First-principles data

1. wurtzite-derived MgGeN₂: r²SCAN Frohlich mass (hole) 1.4 m0, Frohlich mass (electron) 0.26 m0
2. yttrium gallium germanide YGaGe₂ (P4/mmm): MACE-MPA-0 (machine-learned potential) elastic tensor component C44 27.77 GPa, Poisson's ratio (Voigt–Reuss–Hill average) 0.358, isotropic aggregate V_P 4.006 km/s, transverse sound velocity v_t of the polycrystalline aggregate 1.882 km/s, Θ_D (elastic) 231.8 K
3. lithium gallium chloride LiGaCl₄ (P2₁/c), (100) surface plane, Cl-terminated, with GaCl beneath, from the bulk band edges: HSE06 surface electron affinity (EA) 3.39 eV
4. cubic BaSnO₃ (110)/monoclinic ScNbO₄ (110) interface: r2SCAN+rVV10 W_sep 1.68 J/m², shortest distance across the interface 1.90 Å, interfacial dipole energy -0.248 eV
5. HfSn₂S₄Se₂ (P3̄m1): r2SCAN+D3(BJ) cell parameter a 3.699 Å, c-axis length 18.09 Å, crystallographic density D_x 5.440 g/cc, ⟨d_NN⟩ 2.593 Å
6. strontium bismuth fluoride SrBiF₅ (Pbcm): HSE06 computed direct band gap 6.92 eV, computed energy gap including spin-orbit interaction 6.28 eV, computed min. direct gap (incl. SOC) 6.31 eV
7. lanthanum tungsten oxide La₂W₂O₉ (P1̄): r²SCAN specific heat c_v at 298 K 0.313 J g⁻¹ K⁻¹
8. yttrium magnesium scandium sulfide YMgScS₄ (Imma): r²SCAN effective electron mass in the a direction 0.59 m0, electron effective mass m_e* along the b direction 0.60 m0, electron effective mass m_e* along the c direction 0.65 m0
9. molybdenum nickel boride MoNiB₂ (Pnma): r2SCAN, from the optical spectrum Drude plasma energy ħω_p 2.77 eV
10. Cs2PtI6 (Fm-3m): r2SCAN+rVV10 rms atomic displacement of cesium per Cartesian direction at 298 K 0.173 Å, rms atomic displacement of platinum per Cartesian direction at 298 K 0.124 Å, rms atomic displacement of iodine per Cartesian direction at 298 K 0.164 Å
11. nickel platinum oxide NiPt₃O₈ (P3̄m1): TASK (remark: doubtful) average electron effective mass 2.32 m0
12. intermetallic Sc₄Ru₃Pd (I4/mmm): r²SCAN computed bandgap energy 0.00 eV
13. Ba₇In(BO₃)₆ (R3̄): r²SCAN magnetisation μ_0M 0.024 T, degree of spin polarisation at the Fermi energy -100 %
14. intermetallic Sc₂IrGa (Fm3̄m): r²SCAN unscreened plasma frequency 4.50 eV, v_F,rms 5.64 ×10⁵ m/s, ρ_0λ product 14.3 ×10⁻¹⁶ Ω m²
15. potassium cobalt oxide KCoO₂ (I4̄2d): r2SCAN+U m_n* parallel to the (001) plane 2.3 m0, electron effective mass m_e* along the c direction 2.1 m0
16. BeCd3S4 (I-42m), on the lattice of BeCd3Se4: HISS+SOC computed bandgap energy 2.68 eV
17. calcium zinc titanium oxide CaZn₂Ti₂O₇ (Imm2): r²SCAN average on-site force constant of Ca 110 N/m, average on-site force constant of Zn 153 N/m, average on-site force constant of Ti 457 N/m, average on-site force constant of O 209 N/m
18. Li₂GaBSe₄ (I4̄): MACE-MPA-0 (machine-learned potential) lowest zone-center optical phonon frequency (negative if imaginary) 71.63 cm-1
19. manganese osmium germanide MnOsGe (C2/m): r²SCAN bulk modulus B_0 187 GPa
20. cubic NaBr (100)/cubic CdS (100) heterojunction: r2SCAN+rVV10 with HSE06 band edges valence-band edge of NaBr above that of CdS -1.39 eV, conduction-band edge of NaBr above that of CdS 1.84 eV
21. CdCON₂H₄Cl₂ (P1̄), point defect Clᵢ, in equilibrium with the competing phases the host would decompose into: r2SCAN+rVV10 with HSE06 band edges energy of defect formation with the Fermi level at the gap centre 2.23 eV
22. CoCr₂O₄ spinel (100) surface: r2SCAN+U (remark: may be polar) specific surface energy 1.96 J/m²
23. a-Si-H-N (35 at.% H and 27 at.% N, balance Si, density 2.098 g/cm³): r2SCAN+rVV10 (remark: a learned potential made the glass; this method failed its lab check; its conductivities tend to be low) AF thermal conductivity at 300 K 0.645 W/m·K, thermal diffusivity coefficient at 300 K 0.361 mm²/s
24. Ti₄NbS₅Se₅ (P3m1): rVV10 lowest zone-center optical phonon frequency (negative if imaginary) 16.72 cm-1